With PET-OMat-S (machine-learned potential), we obtain for LaAu2ZnGa (I-4m2) (remark: doubtful: it relaxed to a cell whose proportions differ from the given one's by over 8%) a unit cell volume of 215.4 Å³ and a number of formula units Z of 2. With r²SCAN, we obtain for Ba3Cd2As4 (C2/m, no. 12) a unit cell volume of 540.2 Å³ and a number of formula units Z of 2. Calculations on Al6Sb5As (Cm, no. 8) with PET-MAD-S 1.6 (machine-learned potential) yield a unit cell volume (Z = 2) of 680.3 Å³. Calculations on Si2B2ON4 (C2, no. 5) with r²SCAN yield a unit cell volume (18 atoms) of 214.2 Å³ and a volume per atom of 11.90 Å³. Calculations on B2 CaCd (Pm-3m, no. 221) with DFT-LDA yield a unit cell volume (2 atoms) of 49.66 Å³. With GGA-PBEsol, we obtain for RuSn (Cmmm, no. 65) a unit cell volume (Z = 6) of 231.5 Å³ and a volume per atom of 19.29 Å³. With optB86b-vdW, we obtain for LiNaGa2S4 (I-4) a unit cell volume (16 atoms) of 345.3 Å³. With r²SCAN, we obtain for NaSn3Ge2 (P-421m) a unit cell volume of 311.4 Å³, a number of atoms in the cell of 12 and a volume per atom of 25.95 Å³. With r²SCAN, we obtain for V6MnGe (Pm-3, no. 200) a unit cell volume (Z = 1) of 104.8 Å³. Calculations on MgVO3 (R3c, no. 161) with r²SCAN yield a unit cell volume (hexagonal axes) of 293.4 Å³, a number of atoms in the cell of 30 and a volume per atom of 9.780 Å³. With GGA-PBEsol, we obtain for Ag5Cu3 (Amm2, no. 38) a unit cell volume (Z = 2) of 235.0 Å³ and a volume per atom of 14.69 Å³. Calculations on Ca3Ga2N4 (C2/c, no. 15) with PET-MAD-S 1.6+D3(BJ) (machine-learned potential) yield a unit cell volume (36 atoms) of 484.9 Å³. Calculations on BaLaCuSe3 (Pnma, no. 62) with r2SCAN+rVV10 yield a unit cell volume of 661.4 Å³, a number of atoms in the cell of 24 and a volume per atom of 27.56 Å³. Calculations on Ca3La3AlBi2 (P-62m, no. 189) with r²SCAN yield a unit cell volume of 309.2 Å³, a number of formula units Z of 1 and a volume per atom of 34.36 Å³. Calculations on diamond cubic elemental silicon (Fd-3m, no. 227) with RPBE yield a unit cell volume of 166.1 Å³ and a number of atoms in the cell of 8. Calculations on CaRuSi2 (P2_1/m, no. 11) with r²SCAN yield a unit cell volume of 144.4 Å³, a number of formula units Z of 2 and a volume per atom of 18.05 Å³.